Simulation summary

Q: What does r²SCAN + spin-orbit coupling give for conduction-band electrons in In3CuP2Te2 (P-4m2, tetragonal) (remark: The undoped crystal's own electrons and holes change the coefficient by 10 μV/K or more up to 10¹⁸ per cm³ at 600 K and up to 10¹⁹ at 900 K, and the second set's often at heavier doping and lower temperature too. Those values hang on the gap, and on giving electrons and holes the same relaxation time. r2SCAN usually makes a gap too narrow. HSE06 gives these bands a gap of 0.66 eV)?
A: The S at carrier concentration 1e+18 cm⁻³ and T = 600 K is -187 μV K⁻¹, the S at carrier concentration 1e+19 cm⁻³ and T = 600 K is -106 μV K⁻¹ and the S at carrier concentration 1e+20 cm⁻³ and T = 600 K is -92 μV K⁻¹.

Task: estimate the HSE06 + spin-orbit coupling result for holes in CaAg2Te2 (P-3m1).
Answer: S at carrier concentration 1e+18 cm⁻³ and T = 600 K 522 μV K⁻¹, S at carrier concentration 1e+19 cm⁻³ and T = 600 K 332 μV K⁻¹, S at carrier concentration 1e+20 cm⁻³ and T = 600 K 181 μV K⁻¹ and S at carrier concentration 1e+21 cm⁻³ and T = 600 K 57 μV K⁻¹

Q: What does r²SCAN + spin-orbit coupling give for conduction-band electrons in Os3MgB4 (Cmcm, orthorhombic) (remark: The undoped crystal's own electrons and holes change the coefficient by 10 μV/K or more up to 10²¹ per cm³ at 300 K, up to 10²¹ at 600 K and up to 10²¹ at 900 K, and the second set's often at heavier doping and lower temperature too. Those values, of which some even have their sign reversed, hang on the overlap, and on giving electrons and holes the same relaxation time. r2SCAN can close a real gap. HSE06 gives these bands no gap)?
A: The S at carrier concentration 1e+18 cm⁻³ and T = 600 K is 0 μV K⁻¹, the S at carrier concentration 1e+19 cm⁻³ and T = 600 K is 0 μV K⁻¹ and the S at carrier concentration 1e+21 cm⁻³ and T = 600 K is 4 μV K⁻¹.

Q: What does HSE06 + spin-orbit coupling give for free holes in CuP3O8 (C2/m, monoclinic) (remark: The holes are so heavy that they may hop rather than move in bands, which the calculation assumes)?
A: The S at carrier concentration 1e+18 cm⁻³ and T = 600 K is 819 μV K⁻¹, the S at carrier concentration 1e+19 cm⁻³ and T = 600 K is 621 μV K⁻¹, the S at carrier concentration 1e+20 cm⁻³ and T = 600 K is 422 μV K⁻¹ and the S at carrier concentration 1e+21 cm⁻³ and T = 600 K is 219 μV K⁻¹.

Q: What does r²SCAN + spin-orbit coupling give for free holes in Ba2SrB2O6 (C2/m, monoclinic)?
A: The S at carrier concentration 1e+18 cm⁻³ and T = 600 K is 780 μV K⁻¹, the S at carrier concentration 1e+19 cm⁻³ and T = 600 K is 582 μV K⁻¹, the S at carrier concentration 1e+20 cm⁻³ and T = 600 K is 385 μV K⁻¹ and the S at carrier concentration 1e+21 cm⁻³ and T = 600 K is 199 μV K⁻¹.

Task: estimate the HSE06 + spin-orbit coupling result for free holes in Mg2Ba3Sb4 (C2/m, monoclinic).
Answer: S at carrier concentration 1e+18 cm⁻³ and T = 600 K -17 μV K⁻¹, S at carrier concentration 1e+19 cm⁻³ and T = 600 K -8 μV K⁻¹ and S at carrier concentration 1e+20 cm⁻³ and T = 600 K 59 μV K⁻¹

Q: What does r²SCAN + spin-orbit coupling give for conduction-band electrons in Mo2Er2C3 (C2/m, monoclinic) (remark: The undoped crystal's own electrons and holes change the coefficient by 10 μV/K or more up to 10²⁰ per cm³ at 300 K, up to 10²¹ at 600 K and up to 10²¹ at 900 K, and the second set's often at heavier doping and lower temperature too. Those values hang on the overlap, and on giving electrons and holes the same relaxation time. r2SCAN can close a real gap)?
A: The S at carrier concentration 1e+18 cm⁻³ and T = 600 K is -15 μV K⁻¹, the S at carrier concentration 1e+19 cm⁻³ and T = 600 K is -15 μV K⁻¹, the S at carrier concentration 1e+20 cm⁻³ and T = 600 K is -15 μV K⁻¹ and the S at carrier concentration 1e+21 cm⁻³ and T = 600 K is -18 μV K⁻¹.

Q: What does r²SCAN + spin-orbit coupling give for holes in YScIn2O6 (R3)?
A: The S at carrier concentration 1e+18 cm⁻³ and T = 600 K is 847 μV K⁻¹, the S at carrier concentration 1e+19 cm⁻³ and T = 600 K is 649 μV K⁻¹, the S at carrier concentration 1e+20 cm⁻³ and T = 600 K is 450 μV K⁻¹ and the S at carrier concentration 1e+21 cm⁻³ and T = 600 K is 253 μV K⁻¹.

Q: What does HSE06 + spin-orbit coupling give for free holes in Sb3AsTe6 (P21/m, monoclinic)?
A: The S at carrier concentration 1e+18 cm⁻³ and T = 600 K is -162 μV K⁻¹, the S at carrier concentration 1e+19 cm⁻³ and T = 600 K is 98 μV K⁻¹, the S at carrier concentration 1e+20 cm⁻³ and T = 600 K is 230 μV K⁻¹ and the S at carrier concentration 1e+21 cm⁻³ and T = 600 K is 70 μV K⁻¹.

Task: estimate the r²SCAN + spin-orbit coupling result for free holes in Zr2ON2 (P1, triclinic).
Answer: S at carrier concentration 1e+18 cm⁻³ and T = 600 K 685 μV K⁻¹, S at carrier concentration 1e+19 cm⁻³ and T = 600 K 486 μV K⁻¹, S at carrier concentration 1e+20 cm⁻³ and T = 600 K 289 μV K⁻¹ and S at carrier concentration 1e+21 cm⁻³ and T = 600 K 98 μV K⁻¹

Q: What does HSE06 + spin-orbit coupling give for conduction-band electrons in Li2Sb (P-62c, hexagonal)?
A: The S at carrier concentration 1e+18 cm⁻³ and T = 600 K is 9 μV K⁻¹, the S at carrier concentration 1e+19 cm⁻³ and T = 600 K is 9 μV K⁻¹, the S at carrier concentration 1e+20 cm⁻³ and T = 600 K is 11 μV K⁻¹ and the S at carrier concentration 1e+21 cm⁻³ and T = 600 K is 10 μV K⁻¹.

Q: What does r²SCAN + spin-orbit coupling give for electrons in FeAsSe (P21/c) (remark: The undoped crystal's own electrons and holes change the coefficient by 10 μV/K or more up to 10¹⁹ per cm³ at 600 K and up to 10²⁰ at 900 K, and the second set's often at heavier doping and lower temperature too. Those values hang on the gap, and on giving electrons and holes the same relaxation time. r2SCAN usually makes a gap too narrow)?
A: The S at carrier concentration 1e+18 cm⁻³ and T = 600 K is -144 μV K⁻¹, the S at carrier concentration 1e+19 cm⁻³ and T = 600 K is -488 μV K⁻¹, the S at carrier concentration 1e+20 cm⁻³ and T = 600 K is -365 μV K⁻¹ and the S at carrier concentration 1e+21 cm⁻³ and T = 600 K is -191 μV K⁻¹.

Q: What does HSE06 + spin-orbit coupling give for free holes in AlIn3Sb4 (P-43m, cubic)?
A: The S at carrier concentration 1e+18 cm⁻³ and T = 600 K is 511 μV K⁻¹, the S at carrier concentration 1e+19 cm⁻³ and T = 600 K is 317 μV K⁻¹, the S at carrier concentration 1e+20 cm⁻³ and T = 600 K is 143 μV K⁻¹ and the S at carrier concentration 1e+21 cm⁻³ and T = 600 K is 53 μV K⁻¹.

Q: What does r²SCAN + spin-orbit coupling give for electrons in trigonal Te (P3121) (remark: The undoped crystal's own electrons and holes change the coefficient by 10 μV/K or more up to 10¹⁹ per cm³ at 600 K and up to 10²⁰ at 900 K, and the second set's often at heavier doping and lower temperature too. Those values, of which some even have their sign reversed, hang on the gap, and on giving electrons and holes the same relaxation time. r2SCAN usually makes a gap too narrow. HSE06 gives these bands a gap of 0.37 eV)?
A: The S at carrier concentration 1e+18 cm⁻³ and T = 600 K is -74 μV K⁻¹, the S at carrier concentration 1e+19 cm⁻³ and T = 600 K is -240 μV K⁻¹, the S at carrier concentration 1e+20 cm⁻³ and T = 600 K is -201 μV K⁻¹ and the S at carrier concentration 1e+21 cm⁻³ and T = 600 K is -135 μV K⁻¹.

Task: estimate the HSE06 + spin-orbit coupling result for conduction-band electrons in PdSrF6 (R-3, rhombohedral) (remark: The electrons are so heavy that they may hop rather than move in bands, which the calculation assumes).
Answer: S at carrier concentration 1e+18 cm⁻³ and T = 600 K -836 μV K⁻¹, S at carrier concentration 1e+19 cm⁻³ and T = 600 K -638 μV K⁻¹, S at carrier concentration 1e+20 cm⁻³ and T = 600 K -440 μV K⁻¹ and S at carrier concentration 1e+21 cm⁻³ and T = 600 K -242 μV K⁻¹

Q: What does HSE06 + spin-orbit coupling give for free holes in Y3LaS6 (P21/m, monoclinic)?
A: The S at carrier concentration 1e+18 cm⁻³ and T = 600 K is 550 μV K⁻¹, the S at carrier concentration 1e+19 cm⁻³ and T = 600 K is 353 μV K⁻¹, the S at carrier concentration 1e+20 cm⁻³ and T = 600 K is 165 μV K⁻¹ and the S at carrier concentration 1e+21 cm⁻³ and T = 600 K is 22 μV K⁻¹.

Q: What does r²SCAN + spin-orbit coupling give for conduction-band electrons in BiSbTe3 (R3m, rhombohedral) (remark: The undoped crystal's own electrons and holes change the coefficient by 10 μV/K or more up to 10¹⁹ per cm³ at 300 K, up to 10¹⁹ at 600 K and up to 10²⁰ at 900 K, and the second set's often at heavier doping and lower temperature too. Those values, of which some even have their sign reversed, hang on the gap, and on giving electrons and holes the same relaxation time. r2SCAN usually makes a gap too narrow. HSE06 gives these bands a gap of 0.06 eV)?
A: The S at carrier concentration 1e+18 cm⁻³ and T = 600 K is 19 μV K⁻¹, the S at carrier concentration 1e+19 cm⁻³ and T = 600 K is -28 μV K⁻¹, the S at carrier concentration 1e+20 cm⁻³ and T = 600 K is -97 μV K⁻¹ and the S at carrier concentration 1e+21 cm⁻³ and T = 600 K is -60 μV K⁻¹.

Q: What does r²SCAN + spin-orbit coupling give for conduction-band electrons in Nb2Ba2O7 (C2/m, monoclinic)?
A: The S at carrier concentration 1e+18 cm⁻³ and T = 600 K is -669 μV K⁻¹, the S at carrier concentration 1e+19 cm⁻³ and T = 600 K is -472 μV K⁻¹, the S at carrier concentration 1e+20 cm⁻³ and T = 600 K is -283 μV K⁻¹ and the S at carrier concentration 1e+21 cm⁻³ and T = 600 K is -120 μV K⁻¹.

Task: estimate the r²SCAN + spin-orbit coupling result for free holes in MoTe2 (molybdenum ditelluride) (P-6m2, hexagonal) (remark: The undoped crystal's own electrons and holes change the coefficient by 10 μV/K or more up to 10¹⁹ per cm³ at 900 K, and the second set's often at heavier doping and lower temperature too. Those values hang on the gap, and on giving electrons and holes the same relaxation time. r2SCAN usually makes a gap too narrow. HSE06 gives these bands a gap of 1.17 eV).
Answer: S at carrier concentration 1e+18 cm⁻³ and T = 600 K 681 μV K⁻¹, S at carrier concentration 1e+19 cm⁻³ and T = 600 K 488 μV K⁻¹, S at carrier concentration 1e+20 cm⁻³ and T = 600 K 294 μV K⁻¹ and S at carrier concentration 1e+21 cm⁻³ and T = 600 K 129 μV K⁻¹

Task: estimate the r²SCAN + spin-orbit coupling result for free holes in 2H-molybdenum diselenide (remark: The undoped crystal's own electrons and holes change the coefficient by 10 μV/K or more up to 10¹⁸ per cm³ at 900 K, and the second set's often at heavier doping and lower temperature too. Those values hang on the gap, and on giving electrons and holes the same relaxation time. r2SCAN usually makes a gap too narrow. HSE06 gives these bands a gap of 1.46 eV).
Answer: S at carrier concentration 1e+18 cm⁻³ and T = 600 K 583 μV K⁻¹, S at carrier concentration 1e+19 cm⁻³ and T = 600 K 386 μV K⁻¹, S at carrier concentration 1e+20 cm⁻³ and T = 600 K 200 μV K⁻¹ and S at carrier concentration 1e+21 cm⁻³ and T = 600 K 86 μV K⁻¹

Task: estimate the r²SCAN + spin-orbit coupling result for conduction-band electrons in ScY3S6 (P21/m, monoclinic).
Answer: S at carrier concentration 1e+18 cm⁻³ and T = 600 K -581 μV K⁻¹, S at carrier concentration 1e+19 cm⁻³ and T = 600 K -383 μV K⁻¹, S at carrier concentration 1e+20 cm⁻³ and T = 600 K -190 μV K⁻¹ and S at carrier concentration 1e+21 cm⁻³ and T = 600 K -38 μV K⁻¹

Task: estimate the r²SCAN + spin-orbit coupling result for holes in B2AsP (I-42d).
Answer: S at carrier concentration 1e+18 cm⁻³ and T = 600 K 582 μV K⁻¹, S at carrier concentration 1e+19 cm⁻³ and T = 600 K 386 μV K⁻¹, S at carrier concentration 1e+20 cm⁻³ and T = 600 K 203 μV K⁻¹ and S at carrier concentration 1e+21 cm⁻³ and T = 600 K 68 μV K⁻¹

Task: estimate the r²SCAN + spin-orbit coupling result for electrons in BaAl4O7 (Pnma).
Answer: S at carrier concentration 1e+18 cm⁻³ and T = 600 K -474 μV K⁻¹, S at carrier concentration 1e+19 cm⁻³ and T = 600 K -279 μV K⁻¹ and S at carrier concentration 1e+20 cm⁻³ and T = 600 K -113 μV K⁻¹

Task: estimate the r²SCAN + spin-orbit coupling result for free holes in Ag5LaBa2S6 (C2/m, monoclinic).
Answer: S at carrier concentration 1e+18 cm⁻³ and T = 600 K 637 μV K⁻¹, S at carrier concentration 1e+19 cm⁻³ and T = 600 K 439 μV K⁻¹, S at carrier concentration 1e+20 cm⁻³ and T = 600 K 248 μV K⁻¹ and S at carrier concentration 1e+21 cm⁻³ and T = 600 K 100 μV K⁻¹